{"formula": "BaCoIn3", "sg": "Pm-3m", "xc": "r2SCAN meta-GGA", "log moment slope with log volume": 2.97, "hydrostatic bulk modulus [GPa]": 53.6}
{"formula": "monoclinic C4H8N12Se6", "sg": "#14", "xc": "HSE06+D3(BJ)", "calculated smallest direct gap [eV]": 0.247}
{"formula": "α-Al (110)/monoclinic YTaO4 (010), coincidence cell 2", "xc": "r2SCAN+rVV10", "remark": "this method failed a lab check: work of separation", "work of separation [J/m²]": 0.722}
{"formula": "FeAlF6", "sg": "R-3", "xc": "r2SCAN+U", "net magnetic moment [μB per atom]": 0.00}
{"formula": "monoclinic Au2Cu5", "sg": "#12", "xc": "r2SCAN meta-GGA", "permittivity at 633 nm (ε1)": -9.7, "permittivity at 633 nm (ε2)": 9.1}
{"formula": "hexagonal AlLa3Se7V", "sg": "#173", "xc": "r2SCAN+rVV10", "electrons per atom (filled shells, Se 4p)": 4.6, "band centre from the valence band top (filled shells, Se 4p) [eV]": -2.81}
{"formula": "monoclinic BaO6P2Rb2", "sg": "#12", "xc": "r2SCAN meta-GGA", "nearest neighbours (P–O) [Å]": 1.53, "nearest neighbours (Ba–O) [Å]": 2.65, "nearest neighbours (Rb–O) [Å]": 3.00}
{"formula": "trigonal C3Hf2Zr", "sg": "#164", "xc": "r2SCAN meta-GGA", "rms displacement at 298 K (Hf, c) [Å]": 0.047, "rms displacement at 298 K (Hf, perpendicular to c) [Å]": 0.047, "rms displacement at 298 K (Zr, c) [Å]": 0.048, "rms displacement at 298 K (Zr, perpendicular to c) [Å]": 0.047, "rms displacement at 298 K (C, c) [Å]": 0.059, "rms displacement at 298 K (C, perpendicular to c) [Å]": 0.059}